Calculated properties

DFT (r2SCAN) gives Cd5HgS3TeSe2 in Cm, No. 8 a volume of the unit cell (24 atoms) of 677.5 Å³. PET-OMat-S+D3(BJ) (machine-learned potential) predicts that Bi2As2Se3Te3 in Cm, No. 8 has a volume of the unit cell (20 atoms) of 555.2 Å³. r2SCAN+rVV10 predicts that SnVSe4 in C2/m, No. 12 has a volume of the unit cell (12 atoms) of 279.1 Å³. DFT (r2SCAN) predicts that CrBeC2 in I-42d, No. 122 has a volume of the unit cell (16 atoms) of 156.3 Å³.